Calculated properties

formula, space group, theory, highest polar longitudinal frequency [cm-1]
BaO10, #124, GGA-PBEsol, 1261
CaInAlF6, P312, r2SCAN meta-GGA, 635
TiFeF6, #2, r2SCAN+U and HSE06, 718